First-principles data

1. ordered Ge₀.₂₅Si₀.₇₅ (Cmcm): SevenNet-0 (machine-learned potential) unit-cell volume 338.1 Å³, number of atoms in the cell 16, volume per atom 21.13 Å³
2. MoTi₄ (I4/m): PET-OMAD-S (machine-learned potential) unit-cell volume (Z = 2) 162.2 Å³, volume per atom 16.22 Å³
3. AlPt₇ (Fm3̄m): r²SCAN+rVV10 unit-cell volume (Z = 4) 479.5 Å³
4. OsMn₄V₅ (P4/mmm): DFT (PBEsol) unit-cell volume (Z = 1) 118.2 Å³
5. CdAg₂SiSe₂Te₂ (C2): hybrid DFT (HSE06) unit-cell volume 458.3 Å³, number of atoms in the cell 16
6. SbAlP₂ (P4̄m2): DFT (PBEsol) unit-cell volume 97.77 Å³, number of atoms in the cell 4, volume per atom 24.44 Å³
7. Ga₂Zr₂Hf (P4/mbm): r²SCAN-L unit-cell volume (10 atoms) 196.0 Å³
8. InLaO (P4/nmm): N12 unit-cell volume 139.4 Å³, number of formula units Z 2, volume per atom 23.23 Å³
9. Hg₃Mg₄S₆Se (R3m): SevenNet-0 (machine-learned potential) unit-cell volume (hexagonal axes) 1063 Å³, number of atoms in the cell 42
10. Pd₅YSi (P4/mmm): PET-OMAD-S (machine-learned potential) unit-cell volume (Z = 1) 111.8 Å³
11. PdIr₅ (P4/mmm): PET-OMat-S (machine-learned potential) unit-cell volume 87.76 Å³, number of atoms in the cell 6
12. SnPbTe₂ (P4/mmm): DFT (r2SCAN) unit-cell volume (4 atoms) 134.6 Å³